First-principles data

formula; space group; theory; result
tetragonal NaInTe2; I4/mcm; r²SCAN+D4; cell volume (Z = 4) 498.9 Å³
rhombohedral SrUO4; -; PBEsol+U; "cell volume (hexagonal axes, 18 atoms) 243.9 Å³; volume per atom 13.55 Å³"
tetragonal Al8SbAs5Bi2; I-42m; DFT (PBE); "cell volume (32 atoms) 848.3 Å³; volume per atom 26.51 Å³"
tetragonal Zn2GaAl2; I4/mmm; vdW-DF-cx; "cell volume 158.7 Å³; number of atoms in the cell 10"
tetragonal Na6CuCl8; I4/mmm; r2SCAN meta-GGA; "cell volume 685.5 Å³; number of formula units Z 2; volume per atom 22.85 Å³"
rhombohedral CdZn6S7; R3m; PET-OMAD-S (machine-learned potential); "cell volume (hexagonal axes, 42 atoms) 837.8 Å³; volume per atom 19.95 Å³"
triclinic C3H3P7S3; P-1; rev-vdW-DF2; "cell volume 533.9 Å³; number of formula units Z 2"
rhombohedral Li2TaNbO6; R3; PET-OMAD-S (machine-learned potential); cell volume (hexagonal axes, 30 atoms) 315.0 Å³